When monoclinic MoSnS₂Te₂ (C2) is calculated with GGA-PBEsol (remark: doubtful: it relaxed to a cell whose proportions differ from the given one's by over 8%), the unit cell volume is 406.4 Å³, the number of formula units Z is 2 and the volume per atom is 33.86 Å³.
When tetragonal Fe₄Ir₂GaGe (P4̄m2) is calculated with GGA-PBEsol, the unit cell volume (8 atoms) is 99.98 Å³.
We ran PET-OMat-S (machine-learned potential) on monoclinic Ni₇Si₃ (C2/m) and found that its unit cell volume is 218.1 Å³ and its number of atoms in the cell is 20.
We ran PET-OMat-S (machine-learned potential) on Ta2Al3 (C2/m) and found that its unit cell volume is 166.4 Å³ and its number of formula units Z is 2.
We ran GGA-PBEsol on InTe (Fm-3m) and found that its unit cell volume is 233.4 Å³ and its number of atoms in the cell is 8.
When B1 AlN is calculated with r²SCAN, the unit cell volume is 65.68 Å³ and the number of formula units Z is 4.
When PdNiP (P-62m) is calculated with HSEsol, the unit cell volume is 107.4 Å³, the number of formula units Z is 3 and the volume per atom is 11.93 Å³.
When monoclinic BiSeBr (P2₁/m) is calculated with HSE06+D3, the unit cell volume is 196.3 Å³ and the number of formula units Z is 2.